Simulation summary

## Lu3SeP2 (Immm)
PET-OMat-S (machine-learned potential) results
cell volume V (12 atoms): 258.9 Å³

## TaPt (Cmcm)
r2SCAN results
conventional cell volume (8 atoms): 132.7 Å³

## InScN2 (P-6m2)
N12 results
unit cell volume: 55.04 Å³
number of formula units Z: 1

## 2H epsilon-GaSe
PET-OMAD-S+D3(BJ) (machine-learned potential) results
unit cell volume: 182.9 Å³
number of formula units Z: 4
volume per atom: 22.86 Å³

## ScPt4Ga (P4/mmm)
r2SCAN results
unit cell volume (12 atoms): 185.0 Å³

## BaAg2Se2 (I4_1/amd)
r2SCAN+rVV10 results
cell volume: 576.4 Å³
number of atoms in the cell: 20

## cubic Lu2Ge2O7
r2SCAN+U results
volume of the conventional unit cell (88 atoms): 945.1 Å³

## In4NPAs2 (P-4m2)
LDA results
cell volume V: 183.9 Å³
number of formula units Z: 1